r2SCAN predicts that NbRh6Sn in #123 has a Nb 4d partial density of states at the Fermi level per eV per Nb atom of 0.31, a Rh 4d partial density of states at the Fermi level per eV per Rh atom of 0.54, a Sn 5s partial density of states at the Fermi level per eV per Sn atom of 0.020 and a Sn 5p partial density of states at the Fermi level per eV per Sn atom of 0.11.
r2SCAN predicts that LiYF4 in I41/a has an enthalpy of formation of -4.06 eV per atom.
r²SCAN+U gives chromium niobate in #109 (at T = 600 K) a lattice component of thermal conductivity (κ_l) of 4.7 W/m·K, a lattice thermal conductivity without isotope scattering of 4.7 W/m·K, a phonon thermal conductivity κ_ph in grains of size 100 nm of 3.8 W/m·K, a lattice contribution to the thermal diffusivity of 1.3 mm²/s, a constant-volume heat capacity of 3.49 MJ/(m³ K) and a heat-capacity-weighted mean anharmonic linewidth relative to frequency (%) of 4.9.
r²SCAN+rVV10 predicts that Ce3EuO4Br4 in #99 has a d_NN(Ce–O) of 2.28 Å, a d_NN(Eu–O) of 2.39 Å, a d_NN(Ce–Br) of 3.21 Å and a d_NN(Eu–Br) of 3.21 Å.
HSE06 predicts that a Sn-on-Bi substitution in Sc2PBi in #194 (1-in-8 replacement) has an energy of substitution of 0.61 eV.
r²SCAN+U+rVV10 predicts that CaPbVCl6 in #163 has a m_e* in the ab plane of 1.6 m_0 and an electron m* (∥ c) of 0.97 m_0.
r2SCAN predicts that La2FeIr3As4 in #115 has a density of states at the Fermi level of 0.43 per eV per atom.
r²SCAN+U shifted to the HSE06 gap predicts that Mn3Cr3V2O16 in #1 has a calculated absorption edge offset above E_g of 0.05 eV, an E_onset (direct absorption, α = 10/μm) of 2.13 eV and an ideal solar cell efficiency for a 0.5 μm thick absorber with direct absorption only of 22.3 %.